Simulation summary

* tetragonal NdRh2Ge2 (space group I4/mmm): r²SCAN Nd 5d PDOS at E_F (states/eV/Nd atom) 0.82, Rh 4d PDOS at E_F (states/eV/Rh atom) 0.55, Ge 4s PDOS at E_F (states/eV/Ge atom) 0.027, Ge 4p PDOS at E_F (states/eV/Ge atom) 0.28
* triclinic CaAu6Al3 (space group P1): r²SCAN Ca 3d PDOS at E_F (states/eV/Ca atom) 0.32, Au 5d PDOS at E_F (states/eV/Au atom) 0.080, Al 3p PDOS at E_F (states/eV/Al atom) 0.43
* tetragonal CaAuBi2 (space group I4/mmm): r2SCAN+rVV10 Ca 3d PDOS at E_F (states/eV/Ca atom) 0.29, Au 5d PDOS at E_F (states/eV/Au atom) 0.12, Bi 6s PDOS at E_F (states/eV/Bi atom) 0.030, Bi 6p PDOS at E_F (states/eV/Bi atom) 0.62
* Ti6IrGe2 (space group P-62m): r²SCAN Ti 3d PDOS at E_F (states/eV/Ti atom) 0.66, Ir 5d PDOS at E_F (states/eV/Ir atom) 0.27, Ge 4s PDOS at E_F (states/eV/Ge atom) 0.007, Ge 4p PDOS at E_F (states/eV/Ge atom) 0.14
* orthorhombic La3Ga2Al9 (space group Immm): r²SCAN La 5d PDOS at E_F (states/eV/La atom) 0.32, La 4f PDOS at E_F (states/eV/La atom) 0.095, Ga 4s PDOS at E_F (states/eV/Ga atom) 0.089, Ga 4p PDOS at E_F (states/eV/Ga atom) 0.14, Al 3p PDOS at E_F (states/eV/Al atom) 0.16
* monoclinic Tl2Np2PuS6 (space group C2/m): r2SCAN+rVV10 S 3p PDOS at E_F (states/eV/S atom) 0.065
* orthorhombic La3MgO (space group Pmmm): r2SCAN+rVV10 La 5d PDOS at E_F (states/eV/La atom) 1.10, La 4f PDOS at E_F (states/eV/La atom) 0.13, O 2p PDOS at E_F (states/eV/O atom) 0.075
* orthorhombic Rh2GeSb (space group Pmc2_1): r²SCAN Rh 4d PDOS at E_F (states/eV/Rh atom) 0.15, Ge 4s PDOS at E_F (states/eV/Ge atom) 0.023, Ge 4p PDOS at E_F (states/eV/Ge atom) 0.11, Sb 5s PDOS at E_F (states/eV/Sb atom) 0.019, Sb 5p PDOS at E_F (states/eV/Sb atom) 0.10
* tetragonal Pt6GaAl (space group P4/mmm): r²SCAN Pt 5d PDOS at E_F (states/eV/Pt atom) 0.77, Ga 4s PDOS at E_F (states/eV/Ga atom) 0.071, Ga 4p PDOS at E_F (states/eV/Ga atom) 0.16, Al 3p PDOS at E_F (states/eV/Al atom) 0.12
* triclinic V4W2Al3 (space group P-1): r²SCAN V 3d PDOS at E_F (states/eV/V atom) 0.84, W 5d PDOS at E_F (states/eV/W atom) 0.38, Al 3p PDOS at E_F (states/eV/Al atom) 0.095
* orthorhombic Dy3Pd2Ga9 (space group Immm): r²SCAN Dy 5d PDOS at E_F (states/eV/Dy atom) 0.31, Pd 4d PDOS at E_F (states/eV/Pd atom) 0.13, Ga 4s PDOS at E_F (states/eV/Ga atom) 0.032, Ga 4p PDOS at E_F (states/eV/Ga atom) 0.092
* monoclinic InGa2SnS6 (space group C2/c): r²SCAN S 3p PDOS at E_F (states/eV/S atom) 0.19